Computed values

SevenNet-l3i5 (machine-learned potential) gives ScCu₃In₂O₆ in C2/m, No. 12 a volume of the conventional unit cell (Z = 2) of 331.4 Å³.
WC gives Sr2AuN in R-3m a cell volume (hexagonal axes) of 280.3 Å³ and a number of atoms in the cell of 12.
PBEsol gives CaV₂O₆ (calcium metavanadate) in C2/m, No. 12 a cell volume of 267.9 Å³, a number of formula units Z of 2 and a volume per atom of 14.88 Å³.
r2SCAN gives AgSnCl₃ in R3̄, No. 148 a volume of the conventional unit cell (hexagonal axes) of 820.3 Å³ and a number of atoms in the cell of 30.
r2SCAN gives MgZnO₂ in C2/m, No. 12 a volume of the conventional unit cell of 152.2 Å³ and a number of formula units Z of 4.
r²SCAN+D3(BJ) predicts that SnNBr in R-3m has a unit cell volume (hexagonal axes) of 338.9 Å³, a number of atoms in the cell of 18 and a volume per atom of 18.83 Å³.
vdW-DF-cx gives 1T-tin diselenide a unit-cell volume (Z = 1) of 77.07 Å³.
SevenNet-0 (machine-learned potential) gives TiWSi₄ in Amm2, No. 38 a unit cell volume of 169.5 Å³ and a number of atoms in the cell of 12.